## Ag2CdSnSeS3 in Cm, tin-site vacancy
r2SCAN+rVV10 with HSE06 band edges results
zero phonon line (electron capture at charge +2): 0.68 eV
relaxation energy (electron capture at charge +2): 0.57 eV
mean phonon energy (electron capture at charge +2): 28 meV
lower bound on the Huang Rhys factor (electron capture at charge +2): 20.4
classical barrier to nonradiative capture (electron capture at charge +2): 0.01 eV

## Pt4ZnSi3 in Pm
r2SCAN results
absorption of a small sphere in water (400 to 700 nm): 10 μm²/μm³
absorption of a small sphere in water (700 to 1350 nm): 5.2 μm²/μm³